Computed values

At the r²SCAN level, CuGa2O(SeO3)3 in Pmna shows a hole effective mass along a of 1.5 m₀. According to r²SCAN, CeCuMgS3 in P2_1/m has a hole mass along the b-axis of 4.0 m₀ and a hole effective mass at 10 degrees from the crystallographic c direction of 41 m₀. According to r²SCAN+rVV10, KMgInP2 in C2/m has a hole mass along the b-axis of 0.60 m₀, a hole effective mass at 12° from the a axis of 1.1 m₀ and a hole effective mass at 12° from the normal to the ab plane of 5.7 m₀. At the r²SCAN+rVV10 level, Tl3U2NpS6 in C2/m shows a hole mass along the b-axis of 0.13 m₀ and a hole effective mass along a of 2.5 m₀.